First-principles data

CaZn3Au4 (P4/mmm, No. 123) by PET-MAD-S 1.6 (machine-learned potential) -> volume 17.6 Å3/atom